DFT results

We ran r2SCAN+rVV10 on orthorhombic BiBrSe (Pmmn) and found that its unit cell volume is 191.8 Å³ and its number of formula units Z is 2. When CdZn7Se8 (F-43m) is calculated with HSE, the volume of the conventional unit cell is 1526 Å³ and the number of formula units Z is 4. We ran r²SCAN on ZnNH (Pmn21) and found that its cell volume (6 atoms) is 67.08 Å³. We ran r²SCAN on monoclinic Pd5PtSiY2 (Cm) and found that its unit cell volume is 315.5 Å³ and its number of atoms in the cell is 18. We ran GGA-PBEsol on cubic CoCs2F6 (Fm-3m) (remark: doubtful) and found that its unit-cell volume is 684.3 Å³, its number of formula units Z is 4 and its volume per atom is 19.01 Å³. We ran PET-OMat-S (machine-learned potential) on NaGdO2 (I41/amd) and found that its unit cell volume (Z = 4) is 232.2 Å³. We ran r2SCAN+D3(BJ) on AlP (P42/mnm) and found that its unit cell volume (8 atoms) is 169.8 Å³. We ran r2SCAN+rVV10 on tetragonal BaSb2Zn2 (I4/mmm) and found that its unit cell volume (10 atoms) is 271.6 Å³.